{"compound": "SrNi4Ga8", "space_group": "I4/mmm", "method": "DFT-PBE", "unit cell volume (26 atoms) [Å³]": 393.6, "volume per atom [Å³]": 15.14}
{"compound": "Bi₂Sn₂Te₅", "space_group": "P3̄m1, no. 164", "method": "DFT-r2SCAN", "unit cell volume [Å³]": 312.0, "number of formula units Z": 1, "volume per atom [Å³]": 34.67}
{"compound": "MgZnGe₂O₆", "space_group": "R3, no. 146", "method": "DFT-PBEsol", "unit cell volume (hexagonal axes) [Å³]": 295.9, "number of formula units Z": 3, "volume per atom [Å³]": 9.864}
{"compound": "YbHfCo4", "space_group": "F-43m", "method": "DFT-r2SCAN", "unit-cell volume [Å³]": 339.4, "number of formula units Z": 4}
{"compound": "Co4Cu", "space_group": "Cm", "method": "SevenNet-0 (machine-learned potential)", "unit cell volume [Å³]": 222.8, "number of atoms in the cell": 20}
{"compound": "Na₂SnCl₆", "space_group": "P3̄1m, no. 162", "method": "r²SCAN+rVV10", "unit-cell volume (Z = 1) [Å³]": 220.3}
{"compound": "ZrTi₅AlSb₂", "space_group": "Amm2, no. 38", "method": "DFT-HSE06", "volume of the conventional unit cell [Å³]": 339.8, "number of atoms in the cell": 18, "volume per atom [Å³]": 18.88}
{"compound": "Ni₂Cu₃Zn₃", "space_group": "P6̄2m, no. 189", "method": "DFT-r2SCAN", "conventional cell volume (8 atoms) [Å³]": 97.04, "volume per atom [Å³]": 12.13}
{"compound": "SrAu₆Ge₄", "space_group": "I4̄2m, no. 121", "method": "DFT-r2SCAN", "volume of the unit cell (22 atoms) [Å³]": 462.0}
{"compound": "D022 TaAl₃", "space_group": "I4/mmm, no. 139", "method": "DFT-PBE", "unit cell volume [Å³]": 127.9, "number of formula units Z": 2}
{"compound": "PdNiSi₂", "space_group": "Pmc2₁, no. 26", "method": "SevenNet-l3i5 (machine-learned potential)", "cell volume V (Z = 2) [Å³]": 108.9}
{"compound": "AlCl3", "space_group": "C2/m", "method": "DFT (LDA)", "volume of the unit cell [Å³]": 336.0, "number of atoms in the cell": 16}
{"compound": "Rb₂KInBr₄", "space_group": "P2/m, no. 10", "method": "PET-OMat-S (machine-learned potential)", "conventional cell volume (8 atoms) [Å³]": 323.7}
{"compound": "Hf5Al6C9", "space_group": "P-3m1", "method": "DFT-r2SCAN", "cell volume V (20 atoms) [Å³]": 236.2, "volume per atom [Å³]": 11.81}
{"compound": "Zr₄FeNi", "space_group": "I422, no. 97", "method": "EAM (force field)", "remark": "doubtful: it relaxed to a cell whose proportions differ from the given one's by over 8%", "unit cell volume [Å³]": 215.1, "number of atoms in the cell": 12}
{"compound": "Co₂Al₂SnSi", "space_group": "Imma, no. 74", "method": "HISS", "unit cell volume (24 atoms) [Å³]": 355.8}
{"compound": "Th3P4-type Pa₃As₄", "method": "DFT-PBE", "unit cell volume [Å³]": 628.9, "number of atoms in the cell": 28, "volume per atom [Å³]": 22.46}
{"compound": "In₄GaAlAs₅P", "space_group": "Cm, no. 8", "method": "PET-OMAD-S (machine-learned potential)", "unit-cell volume (Z = 2) [Å³]": 620.9, "volume per atom [Å³]": 25.87}
{"compound": "TiSnS₂Se₂", "space_group": "C2/m, no. 12", "method": "rev-vdW-DF2", "remark": "doubtful: it relaxed to a cell whose proportions differ from the given one's by over 8%", "unit cell volume [Å³]": 274.6, "number of atoms in the cell": 12, "volume per atom [Å³]": 22.89}
{"compound": "MnSnN₂", "space_group": "I4̄2d, no. 122", "method": "DFT-HSE06", "remark": "not the ground state", "cell volume V [Å³]": 228.4, "number of atoms in the cell": 16}
{"compound": "Lu₂TiTa₂Si₄", "space_group": "P4₁2₁2, no. 92", "method": "DFT-r2SCAN", "cell volume V [Å³]": 616.0, "number of atoms in the cell": 36}
{"compound": "BiO2", "space_group": "Fm-3m", "method": "DFT-r2SCAN", "conventional cell volume [Å³]": 161.9, "number of atoms in the cell": 12, "volume per atom [Å³]": 13.49}
{"compound": "NaTi₂VO₆", "space_group": "P2₁/m, no. 11", "method": "r²SCAN+rVV10", "conventional cell volume [Å³]": 248.0, "number of formula units Z": 2}
{"compound": "rutile (TiO₂)", "method": "vdW-DF-cx", "volume of the conventional unit cell (6 atoms) [Å³]": 62.55}
{"compound": "Cs₂Co₂PdSe₄", "space_group": "Fmmm, no. 69", "method": "r²SCAN+rVV10", "volume of the unit cell (Z = 4) [Å³]": 966.2}
{"compound": "RbPrSe₂", "space_group": "R3̄m, no. 166", "method": "DFT-PBE", "cell volume V (hexagonal axes) [Å³]": 406.3, "number of atoms in the cell": 12}
{"compound": "Pb₂HfTiO₆", "space_group": "Imm2, no. 44", "method": "DFT-r2SCAN", "cell volume V (20 atoms) [Å³]": 265.6}
{"compound": "CaBi₂Pb", "space_group": "P4/mmm, no. 123", "method": "TPSS", "unit cell volume [Å³]": 122.4, "number of atoms in the cell": 4}
{"compound": "AcGeS", "space_group": "P4/nmm", "method": "r²SCAN+rVV10", "cell volume (Z = 2) [Å³]": 158.2}
{"compound": "MgTi₂B₆", "space_group": "P6/mmm, no. 191", "method": "DFT-r2SCAN", "unit cell volume (Z = 2) [Å³]": 159.3, "volume per atom [Å³]": 8.850}
{"compound": "InGa6P3NSb3", "space_group": "Cm", "method": "PET-OMat-S (machine-learned potential)", "volume of the conventional unit cell (Z = 2) [Å³]": 654.4}
{"compound": "Mg₂SiO₄", "space_group": "Cmc2₁, no. 36", "method": "rigid-ion Morse (force field)", "unit cell volume (Z = 4) [Å³]": 255.4, "volume per atom [Å³]": 9.123}